Within PET-OMat-S (machine-learned potential), hexagonal TiWNS in P-6m2, no. 187 is found to have a volume of the conventional unit cell (8 atoms) of 100.9 Å³.

Within PBEsol, triclinic ordered Si0.75Ge0.25O2 in P1, no. 1 is found to have a unit cell volume (12 atoms) of 185.7 Å³ and a volume per atom of 15.47 Å³.

monoclinic AuCoS2 in P2/c, no. 13 was studied in optB88-vdW, where its conventional cell volume equals 136.6 Å³, its number of formula units Z equals 2 and its volume per atom equals 17.07 Å³.

monoclinic Rb2SrSnBr6 in P21/c, no. 14 was studied in PBE, where its conventional cell volume (20 atoms) equals 786.2 Å³.

Within MEAM (force field), Nb (columbium) is found to have a cell volume V (2 atoms) of 36.02 Å³.

monoclinic TaW3Si8 in C2/m, no. 12 was studied in r²SCAN, where its conventional cell volume (24 atoms) equals 328.4 Å³.

Within r2SCAN+D4, ScTeI in Pmmn is found to have a unit cell volume (6 atoms) of 205.3 Å³.

Within r²SCAN, monoclinic Pd4Cd4Bi in C2/m, no. 12 is found to have a conventional cell volume of 330.5 Å³ and a number of atoms in the cell of 18.

Within r²SCAN, tetragonal B3N2P in I-4m2, no. 119 is found to have a volume of the unit cell (Z = 2) of 92.02 Å³.

Within r²SCAN, La2CoIr3Si4 in P-4m2 is found to have a conventional cell volume of 173.7 Å³, a number of formula units Z of 1 and a volume per atom of 17.37 Å³.

cubic dimagnesium silicide was studied in r²SCAN, where its unit cell volume (12 atoms) equals 253.4 Å³ and its volume per atom equals 21.11 Å³.

trigonal V3WAl2C2 in P3m1, no. 156 was studied in PET-OMat-S (machine-learned potential), where its cell volume V equals 99.28 Å³ and its number of formula units Z equals 1.

PtCoO2 in R-3m was studied in PBEsol, where its cell volume V (hexagonal axes) equals 121.1 Å³ and its number of atoms in the cell equals 12.

Within r²SCAN, bcc metallic silver is found to have a cell volume V (2 atoms) of 34.91 Å³.

Within r2SCAN+U, monoclinic Y4Cr2TaSbO14 in C2/m, no. 12 is found to have a unit cell volume of 529.8 Å³ and a number of atoms in the cell of 44.

Within PBEsol, cubic WO3 (tungstia) in Pm-3m, no. 221 is found to have a volume of the conventional unit cell of 55.23 Å³, a number of atoms in the cell of 4 and a volume per atom of 13.81 Å³.

Within r²SCAN, tetragonal BaLaAlO4 in I4mm, no. 107 is found to have a volume of the conventional unit cell of 190.3 Å³ and a number of formula units Z of 2.

Within r²SCAN, HfZrMoAu in P4/nmm is found to have a conventional cell volume (8 atoms) of 151.6 Å³.

rhombohedral Na2GeTeO6 in R3, no. 146 was studied in r2SCAN+rVV10, where its cell volume (hexagonal axes, 30 atoms) equals 354.3 Å³.

monoclinic LiSrPdF6 in C2, no. 5 was studied in r²SCAN, where its cell volume (18 atoms) equals 254.3 Å³.

tetragonal Hg2TeSe in P-4m2, no. 115 was studied in PBE, where its unit cell volume equals 134.7 Å³ and its number of formula units Z equals 1.

monoclinic Pb5Sn(CO3)6 in Cm, no. 8 was studied in r²SCAN, where its conventional cell volume equals 790.2 Å³ and its number of formula units Z equals 2.

Ce5Cu2Th2O16 in Fddd was studied in r2SCAN+U, where its cell volume V (200 atoms) equals 2674 Å³.

Within PET-OMat-S (machine-learned potential), La3TiAl2O9 in P-3m1 is found to have a volume of the conventional unit cell (Z = 1) of 172.5 Å³ and a volume per atom of 11.50 Å³.

Within r2SCAN+SOC, orthorhombic LaPt2Si2 in Fmmm, no. 69 (remark: doubtful: it relaxed to a cell whose proportions differ from the given one's by over 8%) is found to have a cell volume V (20 atoms) of 364.9 Å³.

Within MS2, tetragonal TaRu2Sb in P4/mmm, no. 123 is found to have a volume of the unit cell of 63.63 Å³ and a number of atoms in the cell of 4.

Within r²SCAN, monoclinic La4IrGe2 in C2/m, no. 12 is found to have a unit-cell volume of 394.5 Å³ and a number of atoms in the cell of 14.

CaO6Br2 in C2/c was studied in r2SCAN+rVV10, where its unit cell volume (36 atoms) equals 528.8 Å³.

Within PBEsol, ReSTe in F-43m is found to have a cell volume (Z = 16) of 1009 Å³.

Within SevenNet-0 (machine-learned potential), cubic NbV2 in Fd-3m, no. 227 is found to have a unit cell volume of 363.4 Å³ and a number of atoms in the cell of 24.

cubic CaIn2O4 (calcium indium oxide) in Fd-3m, no. 227 was studied in r²SCAN, where its unit cell volume (56 atoms) equals 799.2 Å³.

Within rev-vdW-DF2, rhombohedral SbP3 in R3m, no. 160 is found to have a volume of the conventional unit cell (hexagonal axes, Z = 3) of 262.8 Å³.